Simulation summary

V_{S} in tetragonal BaPt2S3 (#92) (8b site (0.17, 0.26, 0.75)) was studied in HSE06 (remark: further charges may be stable), where its ε(+/0) − Ev equals 0.36 eV and its donor ionization energy (+/0) equals 1.71 eV.
Mg_{Cu} in orthorhombic Cu2SiSeS2 (#44) was studied in r2SCAN with HSE06 band edges, where its ε(+/0) − Ev equals 1.22 eV and its donor ionization energy (+/0) equals 0.04 eV.
Within PBE0, Ga_{Hf} in hafnium zirconate (#7) (atomically ordered alloy) (remark: the host may rearrange around Ga_Hf(+1)) is found to have an ε(+/0) − Ev of 0.93 eV.
S on O's site in amorphous SiO2 (mean over sites) was studied in HSE06 (remark: this method failed its lab check; a learned potential made the glass; HSE06 spreads holes too much in silica), where its ε(2+/+) − Ev equals 0.85 eV, its Ec − ε(2+/+) equals 6.65 eV, its ε(+/0) − Ev equals 1.40 eV, its donor ionization energy (+/0) equals 6.09 eV, its ε(2+/0) − Ev equals 1.12 eV and its Ec − ε(2+/0) equals 6.37 eV.
Within r2SCAN, the Ca_{Ga}–F_{O} center in β-gallia (#12) is found to have an ε(+/0) − Ev of -0.10 eV.
Within r2SCAN, Ga on Sn's site next to Y on Sn's site in α-SnO (P4/nmm) is found to have an ε(2+/0) − Ev of 0.08 eV.
The v_{Se}–H_{i} center in sphalerite zinc monoselenide was studied in r2SCAN, where its ε(+/-) − Ev equals 1.59 eV.
Li_{i} in β-tricalcium dinitride was studied in HSE06, where its ε(+/0) − Ev equals 1.70 eV and its donor ionization energy (+/0) equals 0.02 eV.
Interstitial Zr in MgZrN2 (I41/amd) was studied in HSE06 (remark: further charges may be stable), where its ε(+/0) − Ev equals 1.60 eV and its donor ionization energy (+/0) equals 0.00 eV.
Within r2SCAN, O_{P} in cubic indium monophosphide (#216) is found to have an ε(+/0) − Ev of 0.87 eV.
H_{i} in monoclinic BiSnBS4 (#4) was studied in HSE06, where its ε(+/-) − Ev equals 1.16 eV and its Ec − ε(+/-) equals 0.89 eV.
Within r2SCAN with HSE06 band edges, v_{Ag} in tetragonal Ag2BeSiS4 (#82) (2c lattice site at (0, 0.5, 0.25) in reduced coordinates) is found to have an acceptor ionization energy (0/-) of 0.19 eV and an Ec − ε(0/-) of 3.19 eV.
Within DD-RSH-CAM, v_{Cu} in tetragonal Cu2CdGeTe4 (#121) is found to have an acceptor ionization energy (0/-) of 0.04 eV and an Ec − ε(0/-) of 0.77 eV.
Li on Ca's site in CaZn2As2 (P-3m1) was studied in HSE06, where its acceptor ionization energy (0/-) equals 0.01 eV and its Ec − ε(0/-) equals 1.27 eV.
V_{Cu} in orthorhombic CuBSe2 (#33) was studied in r2SCAN with HSE06 band edges, where its acceptor ionization energy (0/-) equals 0.07 eV and its Ec − ε(0/-) equals 2.54 eV.
Within HSE06, H_{i} in monoclinic Al4(P2S6)3 (#5) is found to have an ε(+/-) − Ev of 1.89 eV and an Ec − ε(+/-) of 1.32 eV.